First-principles data

PdSbSe (P213) by Meep, on r2SCAN → wire-grid polarizer extinction ratio at 365 nm 30.7 dB, wire-grid polarizer transmittance at 365 nm 67 %